DFT results

r2SCAN gives Zr4AuGaC2 (P-6m2, no. 187) an E_hull of 59 meV per atom, a cohesive energy Ec of 6.32 eV atom⁻¹, a DOS(EF) of 0.63 per eV per atom, an unenhanced Sommerfeld coefficient γ of 11.92 mJ/(mol K²), a crystallographic density Dx of 8.01 g/cm3 and an E_form (SOC) of -0.800 eV atom⁻¹.
PBEsol+DMFT gives LaY2Co2B2O3 (I4/mmm, no. 139) a γ of 7.77 mJ/(mol K²).
r2SCAN+rVV10 predicts that Co5PtTe12 (C2/m) has an E_hull of 33 meV per atom, a cohesive energy Ec of 3.60 eV atom⁻¹, a DOS(EF) of 0.42 per eV per atom, an unenhanced Sommerfeld coefficient γ of 17.8 mJ/(mol K²), a crystallographic density Dx of 7.93 g/cm3 and an E_form (SOC) of -0.198 eV atom⁻¹.
r2SCAN, quasi-harmonic to first order, at constant pressure, with the electrons' part, if any predicts that Lu2Cr7N9 (R-3, no. 148) has a Cp(300 K) from r2SCAN of 338 J/(mol K).